First-principles data

With HSE06 hybrid DFT, we obtain for Ti₄CoPd [P4/mmm] a net magnetic moment of 0.70 μB/formula unit.
Calculations on Sr₅Ge₂Sb₂ [Cmce] with r²SCAN+rVV10 yield a net magnetic moment of 0.00 μB/formula unit.
Calculations on Na₂Ce₂RhAs₃ [P6₃/mmc] with r²SCAN+rVV10 yield a net magnetic moment of 0.00 μB/formula unit.
With r²SCAN+rVV10, we obtain for HgTiO₂ [Pmmn] a net magnetic moment of 0.00 μB/formula unit.
With mTASK, we obtain for HfMn₂O₆ [P-31m] (remark: not the ground state) a net magnetic moment of 6.00 μB/formula unit.
Calculations on Ba2HfReO6 [P4/mmm] with r2SCAN meta-GGA yield a net magnetic moment of 2.7 μB/formula unit.
Calculations on MnFe2IrB2 [I41md] with r2SCAN meta-GGA (remark: the magnetic order is undecided) yield a net magnetic moment of 8.5 μB/formula unit.
Calculations on V₂Ru₃In [P4/mmm] with DFT (PBEsol) yield a net magnetic moment of 0.00 μB/formula unit.
Calculations on Li₃Ti₂V₃O₁₀ [P-1] with HSE06 hybrid DFT yield a net magnetic moment of 0.00 μB/formula unit.
Calculations on FeCo4 [I4/m] with r2SCAN meta-GGA yield a net magnetic moment of 9.82 μB/formula unit.
With r²SCAN+rVV10, we obtain for Nd₁₁As₁₁Se₁₀ [C2/m] (remark: 4f moments left out) a net magnetic moment of 0.00 μB/formula unit.
With r2SCAN meta-GGA, we obtain for Ba₂TiCrO₆ [P3m1] (remark: another spin order may be lower) a net magnetic moment of 2.0 μB/formula unit.
With HSE06 hybrid DFT, we obtain for NbMn₄Mg [F-43m] (remark: other calculations of this phase find no net moment) a net magnetic moment of 13.06 μB/formula unit.
Calculations on Li₄IrOsO₇ [P1] with r2SCAN meta-GGA yield a net magnetic moment of 1.00 μB/formula unit.
With r2SCAN meta-GGA, we obtain for Cu₅NiAl₆Se₁₀S₂ [Pmm2] (remark: the magnetic order is undecided) a net magnetic moment of 1.00 μB/formula unit.
With r2SCAN meta-GGA, we obtain for Tl₂SiOF₄ [P4/mbm] a net magnetic moment of 0.00 μB/formula unit.
With r2SCAN meta-GGA, we obtain for Rb₂Co₃CrF₁₂ [C2/m] a net magnetic moment of 0.25 μB/formula unit.
With DFT (PBE), we obtain for FeCoPdNi [Pmm2] (remark: another spin order may be lower) a net magnetic moment of 5.53 μB/formula unit.
With r²SCAN+U, we obtain for Bi₂FeSnO₆ [P2₁/c] a net magnetic moment of 0.00 μB/formula unit.
With r²SCAN+U, we obtain for Ag₁₁V₁₂O₃₆ [C2] (remark: the magnetic order is undecided) a net magnetic moment of 0.99 μB/formula unit.
Calculations on LiMnP [P4/nmm] with r2SCAN meta-GGA yield a net magnetic moment of 0.00 μB/formula unit.
Calculations on RuCo₄ [C2/m] with vdW-DF-C09 (remark: another spin order may be lower) yield a net magnetic moment of 4.39 μB/formula unit.
Calculations on ZrIr2B2 [P31] with r2SCAN meta-GGA yield a net magnetic moment of 0.00 μB/formula unit.
Calculations on C16H24Br4CuN2 [C2] with N12 (remark: another spin order may be lower) yield a net magnetic moment of 1.00 μB/formula unit.
With r2SCAN meta-GGA, we obtain for Dy₂Fe₁₂Al₅ [R3m] (remark: 4f moments left out) a net magnetic moment of 29.15 μB/formula unit.
Calculations on Ba₂Ti₂Te₅ [P2₁/m] with r2SCAN meta-GGA (remark: the magnetic order is undecided) yield a net magnetic moment of 2.00 μB/formula unit.
With r²SCAN+rVV10, we obtain for P₂S₇ [P2₁/c] a net magnetic moment of 0.00 μB/formula unit.
Calculations on CsCl-type FeAl with r2SCAN meta-GGA (remark: other calculations of this phase find no net moment) yield a net magnetic moment of 0.78 μB/formula unit.
Calculations on NaAg₂CuHf₂O₆ [C2/m] with r2SCAN meta-GGA yield a net magnetic moment of 0.00 μB/formula unit.
Calculations on CdMo6S8 [R-3] with r2SCAN meta-GGA yield a net magnetic moment of 0.00 μB/formula unit.
Calculations on TmMn₂Ge₂ [I4/mmm] with HSE06 hybrid DFT (remark: other calculations of this phase find no net moment) yield a net magnetic moment of 9.88 μB/formula unit.
Calculations on LaRhCo₂ [R-3m] with optB86b-vdW (remark: another spin order may be lower) yield a net magnetic moment of 2.08 μB/formula unit.